formula, space group, system, theory, remark, result
Hg3S2F2, I213, electrons, HSE06 + spin-orbit coupling, -, Seebeck coefficient at 900 K (doping 1e+18 per cm³) -501 μV/K; Seebeck coefficient at 900 K (doping 1e+19 per cm³) -305 μV/K; Seebeck coefficient at 900 K (doping 1e+20 per cm³) -131 μV/K
orthorhombic AgInSnS₄ (silver indium tin sulfide), Imma, electron carriers, r²SCAN + spin-orbit coupling, "The undoped crystal's own electrons and holes change the coefficient by 10 μV/K or more up to 10¹⁸ per cm³ at 900 K, and the second set's often at heavier doping and lower temperature too. Those values hang on the gap, and on giving electrons and holes the same relaxation time. r2SCAN usually makes a gap too narrow. HSE06 gives these bands a gap of 1.45 eV", Seebeck coefficient at 900 K (doping 1e+18 per cm³) -423 μV/K; Seebeck coefficient at 900 K (doping 1e+19 per cm³) -272 μV/K; Seebeck coefficient at 900 K (doping 1e+20 per cm³) -146 μV/K
rhombohedral CsHoS₂ (cesium holmium sulfide), R-3m, hole transport, HSE06, -, Seebeck coefficient at 900 K (doping 1e+18 per cm³) 746 μV/K; Seebeck coefficient at 900 K (doping 1e+19 per cm³) 548 μV/K; Seebeck coefficient at 900 K (doping 1e+20 per cm³) 353 μV/K; Seebeck coefficient at 900 K (doping 1e+21 per cm³) 180 μV/K
trigonal Ge₂As₂Se₅, P-3m1, electron carriers, HSE06 + spin-orbit coupling, -, Seebeck coefficient at 900 K (doping 1e+18 per cm³) -100 μV/K; Seebeck coefficient at 900 K (doping 1e+19 per cm³) -388 μV/K; Seebeck coefficient at 900 K (doping 1e+20 per cm³) -260 μV/K; Seebeck coefficient at 900 K (doping 1e+21 per cm³) -128 μV/K